DFT results

Calculations on monoclinic K3 Mo1 O7 P1 (C2/m) with r2SCAN yield a volume of the unit cell (48 atoms) of 737.8 Å³.
With r2SCAN+U, we obtain for monoclinic Al7 Fe1 Mo8 O24 (Pm) a volume of the unit cell (40 atoms) of 482.0 Å³.
With PBE, we obtain for orthorhombic Ba1 O6 Sn1 Ti2 (Amm2) a volume of the unit cell of 268.1 Å³ and a number of atoms in the cell of 20.
With r2SCAN, we obtain for Ga3C (P-1) a volume of the unit cell of 1371 Å³ and a number of formula units Z of 20.
Calculations on trigonal Hg1 O9 Sr3 Ta2 (P-3m1) with r2SCAN yield a volume of the unit cell (Z = 1) of 215.2 Å³.
With PET-OMAD-S (machine-learned potential), we obtain for tetragonal Au1 Os2 Sc3 (P4/mmm) a volume of the unit cell (Z = 1) of 101.1 Å³ and a volume per atom of 16.86 Å³.
With PBEsol, we obtain for tetragonal Cu1 In3 Pd4 (P4/mmm) a volume of the unit cell of 128.3 Å³ and a number of formula units Z of 1.
With EAM (force field), we obtain for Co3Ni (P-6m2) a volume of the unit cell (4 atoms) of 44.34 Å³.
With PBEsol, we obtain for tetragonal Ga3 Zr1 (I4/mmm) a volume of the unit cell (8 atoms) of 134.9 Å³.
Calculations on SnGe2Si2 (Cm) with SevenNet-0 (machine-learned potential) yield a volume of the unit cell of 486.9 Å³ and a number of atoms in the cell of 20.
With r2SCAN+rVV10, we obtain for rhombohedral Cl12 Cs3 Ge3 Sb1 (R3m) a volume of the unit cell (hexagonal axes, Z = 3) of 1887 Å³ and a volume per atom of 33.11 Å³.
With r2SCAN, we obtain for cubic Ru4 Sb12 Th1 (Im-3) a volume of the unit cell (Z = 2) of 808.9 Å³.
With r2SCAN, we obtain for tetragonal Au1 Ir1 Ti4 (P4/mmm) a volume of the unit cell (Z = 1) of 97.16 Å³ and a volume per atom of 16.19 Å³.
Calculations on Y3Fe2Co6Ni (R-3m) with r2SCAN yield a volume of the unit cell (hexagonal axes) of 533.8 Å³ and a number of formula units Z of 3.
With PBE, we obtain for rhombohedral Ge1 Mg1 P1 Sb1 (R3m) a volume of the unit cell (hexagonal axes, Z = 3) of 330.2 Å³.
Calculations on trigonal Hg1 Pb5 Se3 Te3 (P3m1) with LDA yield a volume of the unit cell of 342.5 Å³, a number of atoms in the cell of 12 and a volume per atom of 28.54 Å³.
With r2SCAN, we obtain for Sc2Tc3Ge (P63/mmc) a volume of the unit cell (12 atoms) of 200.6 Å³.
With r2SCAN, we obtain for monoclinic Nb9 O16 Rb4 (Cm) a volume of the unit cell of 823.6 Å³, a number of formula units Z of 2 and a volume per atom of 14.20 Å³.
Calculations on monoclinic Cu1 Pd3 S1 (P21) with r2SCAN yield a volume of the unit cell of 149.4 Å³, a number of atoms in the cell of 10 and a volume per atom of 14.94 Å³.
With PBEsol, we obtain for L12 FeCu3 (remark: not the ground state) a volume of the unit cell (4 atoms) of 45.99 Å³.
With r2SCAN, we obtain for cubic Ge1 Mn3 S4 (Pm-3m) a volume of the unit cell of 142.0 Å³ and a number of formula units Z of 1.
With r2SCAN, we obtain for rock-salt InN (Fm-3m) a volume of the unit cell of 101.0 Å³ and a number of formula units Z of 4.
Calculations on Al3GaPSb3 (Pm) with PBEsol yield a volume of the unit cell (16 atoms) of 430.3 Å³.
Calculations on Mo6As5P (P-62m) with SCAN+rVV10 yield a volume of the unit cell (Z = 1) of 186.2 Å³.
With WC, we obtain for tetragonal Ba1 N1 O1 Y1 (P4/mmm) a volume of the unit cell of 71.09 Å³ and a number of atoms in the cell of 4.
Calculations on Ge2SbScTe5 (P3m1) with rVV10 yield a volume of the unit cell (9 atoms) of 274.5 Å³.
Calculations on hexagonal Mo1 N4 Ta1 W2 (P-6m2) with PET-OMat-S (machine-learned potential) yield a volume of the unit cell of 83.04 Å³ and a number of atoms in the cell of 8.
Calculations on rhombohedral As1 Ba1 La1 Se1 (R3m) with HSE06 yield a volume of the unit cell (hexagonal axes, Z = 3) of 395.2 Å³ and a volume per atom of 32.93 Å³.
Calculations on cubic B4 N3 P1 (P-43m) with SCAN yield a volume of the unit cell of 58.40 Å³ and a number of formula units Z of 1.
With MACE-MPA-0 (machine-learned potential), we obtain for tetragonal Cu5 Fe3 (P4mm) a volume of the unit cell (Z = 1) of 96.18 Å³.
Calculations on orthorhombic Ge2 Pt3 Si1 Ti3 (Imm2) with r2SCAN yield a volume of the unit cell of 311.6 Å³ and a number of atoms in the cell of 18.
With r2SCAN+rVV10, we obtain for rhombohedral In1 K1 Te2 (R-3m) a volume of the unit cell (hexagonal axes, Z = 3) of 402.4 Å³ and a volume per atom of 33.53 Å³.